Ca2Cu2ZrS5 (No. 12) was studied in DFT (r2SCAN), where its Pugh's ratio B/G equals 1.97, its v_l equals 5.20 km/s, its transverse sound velocity equals 2.86 km/s, its average speed of sound equals 3.19 km/s, its Debye temperature θ_D equals 353 K and its theoretical minimum κ_L equals 0.84 W/mK. Nb3S5 (No. 1) was studied in DFT (r2SCAN) (remark: metallic, and in good metals electrons carry most of the heat), where its Pugh's ratio B/G equals 1.44, its v_l equals 5.89 km/s, its transverse sound velocity equals 3.54 km/s, its average speed of sound equals 3.92 km/s, its Debye temperature θ_D equals 442 K and its theoretical minimum κ_L equals 1.0 W/mK.